First-principles data

According to r²SCAN, Ca3AlAs3 (Pnma) has an optical dielectric constant calculated with r2SCAN of 8.44.
According to r²SCAN, ZnBe3Te4 (I-42m) has an optical dielectric constant calculated with r2SCAN of 7.15.